Simulation summary

Ti$_{2}$Ta$_{2}$Nb$_{5}$ [P$\bar{1}$, triclinic]
functional: r²SCAN
shear modulus: 38.3 GPa
Young's modulus: 107 GPa
Poisson ratio: 0.39
density: 9.55 g/cm³
hydrostatic bulk modulus: 164 GPa
universal anisotropy index: 0.28

K$_{2}$MgPt$_{2}$O$_{6}$ [C2/m, monoclinic]
functional: r²SCAN
distance to the next valence band: 0.05 eV

hafnium(IV) sulfide [R$\bar{3}$m, rhombohedral], Gd dopant on a Hf site
functional: r²SCAN+rVV10 with HSE06 band edges
unpaired electrons outside 4f shells (charge +2): 1
unpaired electrons outside 4f shells (charge +1): 0.00
unpaired electrons outside 4f shells (charge -1): 0.00

Na$_{4}$Co$_{7}$(PO$_{4}$)$_{6}$ [Cm, monoclinic]
functional: r²SCAN+U
mean Bader charge (Na): 0.91 e
mean Bader charge (Co): 1.46 e
mean Bader charge (P): 3.86 e
mean Bader charge (O): -1.54 e